DFT results

compound	symmetry	method	result
ScHfZrRh	P4mm, no. 99	r2SCAN	optical reflectivity R at 450 nm 47 %; optical reflectivity R at 550 nm 55 %; optical reflectivity R at 633 nm 56 %; optical reflectivity R at 650 nm 56 %
Rb3USb3Se8	R-3m, no. 166	r2SCAN+rVV10	closest U–Se contact distance 2.85 angstrom; closest Sb–Se contact distance 2.88 angstrom; closest Rb–Se contact distance 3.41 angstrom